Simulation summary

crystal & symmetry & case & theory & remark & result \\
\hline
C10H14FeN4O12 & P-1 & - & PBEsol+SOC & - & calculated band gap 0.23 eV \\
Ag$_5$ScF$_8$ & C2, #5 & n-type carriers & HSE06 + spin-orbit coupling & - & highest power factor over relaxation time (300 K) 3.1 ×10¹⁰ W/(m K² s); highest power factor over relaxation time (600 K) 8.6 ×10¹⁰ W/(m K² s); highest power factor over relaxation time (900 K) 16 ×10¹⁰ W/(m K² s) \\
zinc-blende ZnSe & F$\bar{4}$3m, #216 & - & r2SCAN & - & vibrational free energy (50 K) 28 meV/atom; vibrational free energy (100 K) 23 meV/atom; vibrational free energy (200 K) 2 meV/atom; vibrational free energy (298 K) -30 meV/atom; vibrational free energy (600 K) -172 meV/atom; vibrational free energy (1000 K) -420 meV/atom \\
Zr$_3$CuZn$_2$ & P4/mmm, #123 & - & r2SCAN & - & states at the Fermi level per eV per atom of its element (Zr 4d) 1.32; states at the Fermi level per eV per atom of its element (Cu 3d) 0.32; states at the Fermi level per eV per atom of its element (Zn 3d) 0.010 \\
Pt$_{12}$Sn$_3$Bi & P4/mmm, #123 & 119Sn Mössbauer resonance & r2SCAN & - & mean isomer shift against CaSnO3 or SnO2 1.37 mm/s \\
K$_4$CrCl$_6$ & P4/mnc, #128 & - & r2SCAN+U+rVV10 & - & Curie Weiss temperature -1.6 K \\
SrAg$_4$Sb$_2$ & R$\bar{3}$m, #166 & (10$\bar{1}$4) facet, Ag termination above Ag and SrSb$_2$ & r2SCAN & - & outer atoms move out from slab middle (Ag) -0.46 Å \\
Na11AgBiNb3O16 & Cm & (010) surface & r2SCAN & - & surface ionization energy 2.94 eV \\
CaPd2Al4 & P42/mnm & - & r2SCAN & - & unscreened plasma energy of free electrons 4.67 eV; least unscreened plasma energy over polarisations 4.59 eV; lowest plasmon 14.61 eV; plasmonic quality −ε1/ε2 at 633 nm 0.57; sunlight absorbed by an opaque piece 31 %; daylight through a 10 nm film 24 % \\
BaMn2Sb2 & I4/mmm & - & r2SCAN+rVV10 & - & isochoric specific heat at 298 K 0.246 J/(g K) \\
zinc-blende ZnS & F$\bar{4}$3m, #216 & Zn monovacancy adjacent to an Al substitutional on Zn & HSE06 & the host may rearrange around Al_Zn–v_Zn(+1) & binding energy (positive if they attract) (Al_Zn(+1) + v_Zn(0) → Al_Zn–v_Zn(+1)) 0.33 eV \\
La$_2$NiAg$_2$ & C2/m, #12 & - & r2SCAN & - & calculated band gap 0.00 eV \\
Ca5MgGa4 & P4/mmm & - & r2SCAN & - & field gradient Vzz (Mg) 0.14 ×10²¹ V/m²; field gradient's asymmetry (Mg) 0.00; quadrupole coupling size (Mg) 0.656 MHz; highest NQR line (Mg) 0.197 MHz \\
CaPrO(BO$_3$) & Pnma, #62 & - & HSE06 & 4f levels left out & calculated band gap 5.52 eV \\
Lu2In & P63/mmc & (0001) surface, ending in half a plane of Lu over LuIn & r2SCAN & - & tensile surface stress averaged over directions 0.8 N/m \\
CsDyMgCl$_6$ & P312, #149 & - & r2SCAN+rVV10 & - & mean electron effective mass 3.00 electron masses \\
C$_{10}$H$_8$CoN$_8$O$_2$ & P$\bar{1}$, #2 & (100) facet, half a plane of O$_2$H$_2$ termination above half a plane of H, CNH$_2$ (out of C$_2$N$_2$H$_2$), half a plane of C, H, CN (out of C$_2$N$_2$H$_2$), half a plane of H, H, half a plane of O$_2$H$_2$ and N & r2SCAN+rVV10 & - & surface energy 0.28 J/m² \\
PbSn$_4$Te$_5$ & I4/m, #87 & - & MS0 & doubtful: it includes the strain energy of another functional's geometry & formation energy -0.27 eV per atom \\
monoclinic HfO$_2$ & P2$_1$/c, #14 & Hf monovacancy adjacent to a Nb substitutional on Hf & HSE06 & the host may rearrange around Nb_Hf–v_Hf(+1); the host may rearrange around Nb_Hf–v_Hf(0); Nb_Hf–v_Hf can rearrange into a lower defect & metastable transition level above valence band (+1/0) 1.88 eV; metastable transition level below conduction band (+1/0) 3.81 eV \\
BiIn$_2$O$_5$ & C2/c, #15 & (10$\bar{1}$) facet & r2SCAN & - & work function 5.69 eV \\
Pb$_2$WO$_5$ & C2/m, #12 & - & r2SCAN & - & elastic constant (C11) 73.0 GPa; elastic constant (C12) 32.7 GPa; elastic constant (C13) 13.2 GPa; elastic constant (C22) 79.7 GPa; elastic constant (C23) 10.4 GPa; elastic constant (C33) 63.0 GPa \\
SrPt$_3$Cu$_2$ & P6/mmm, #191 & - & HSE06 & - & calculated band gap 0.00 eV \\
Ti$_2$IrPd$_5$ & Pbam, #55 & - & r2SCAN & - & interband ε2 (0.5 eV) 20; interband ε2 (0.75 eV) 22; interband ε2 (1 eV) 29; interband ε2 (1.25 eV) 40; interband ε2 (1.5 eV) 46; interband ε2 (2 eV) 47 \\
SrZnAl & P$\bar{6}$m2, #187 & - & r2SCAN & - & quadrupole coupling size (Zn) 30.6 MHz; highest NQR line (Zn) 9.18 MHz; field gradient Vzz (Al) 3.22 ×10²¹ V/m²; field gradient's asymmetry (Al) 0.00; quadrupole coupling size (Al) 11.4 MHz; highest NQR line (Al) 3.42 MHz \\